r2SCAN+rVV10 predicts that CsCdSb (space group P-6m2) has a net magnetic moment of 0.00 μB/formula unit.
r2SCAN gives Li₆PuZr₂N₆ (space group P3̄1m) a magnetic moment per formula unit of 0.00 μB.
PBEsol predicts that TiNi₈ (space group I4/mmm) has a net magnetic moment of 1.97 μB/formula unit.
PBEsol+SOC predicts that Ba₂RuFeO₆ (space group Fm3̄m) (remark: other calculations of this phase find no net moment) has a total magnetic moment of 4.59 μB per formula unit.
r2SCAN gives Ti₄V₂Ga₂Ge₄C₃ (space group C2/c) a total magnetic moment of 0.00 μB/formula unit.
r2SCAN gives NaCaSb (space group F-43m) a magnetic moment of 0.00 μB per formula unit.
r2SCAN+rVV10 predicts that Cs₂BeI₄ (space group C2/m) has a total magnetic moment of 0.00 μB per formula unit.
HSE06 predicts that Mn₄AlSnC₂ (space group P6̄m2) (remark: not the ground state) has a net moment of 10.79 μB/formula unit.
r2SCAN gives CsSr₂LaRu₄Ir₄Si₄As₄ (space group P4/mmm) a total magnetic moment per formula unit of 0.00 μB.
PBE predicts that Mn₂Ge (space group P3̄m1) has a magnetic moment per formula unit of 0.19 μB.
r2SCAN predicts that Ni₆BP₂ (space group P6̄2m) has a magnetic moment of 0.00 μB/formula unit.
r2SCAN gives Cr₂Ru₅SiB₂ (space group P4/mbm) a net moment of 0.00 μB/formula unit.
r2SCAN gives CrTiSe3 (space group P21/m) a total spin moment of 4.0 μB per formula unit.
r2SCAN+rVV10 gives Ba₄AlP₄ (space group P4₂/nmc) a magnetic moment of 0.86 μB/formula unit.
r2SCAN+rVV10 predicts that Rb5In4I9 (space group P4/mmm) has a net magnetic moment of 0.00 μB/formula unit.
r2SCAN+U predicts that CrMoO₃ (space group P2/c) has a total spin moment per formula unit of 0.00 μB.
r2SCAN+rVV10 gives Ba₂ScRuAsO₃ (space group P4/nmm) a total magnetic moment of 0.00 μB/formula unit.
PBE+U predicts that NaCr6Ag2O12 (space group P-3) (remark: another spin order may be lower) has a magnetic moment of 14.99 μB/formula unit.
r2SCAN predicts that ZrSiO₄ (space group I4₁/amd) has a total magnetic moment of 0.00 μB/formula unit.
r2SCAN+rVV10 gives AlNbMoO7 (space group P-3m1) a magnetic moment per formula unit of 0.00 μB.
r2SCAN predicts that Zr₂Fe₁₂P₇ (space group P6̄) has a total magnetic moment per formula unit of 0.00 μB.
r2SCAN gives La₂GaN₃ (space group Cmc2₁) a net magnetic moment per f.u. of 0.00 Bohr magnetons.
r2SCAN+U gives K₂PbCoO₄ (space group I4̄) a net magnetic moment of 3.00 μB per formula unit.
optB86b-vdW gives Bi₃O₄(NO₃)₂ (space group P2) a magnetic moment of 0.00 μB per formula unit.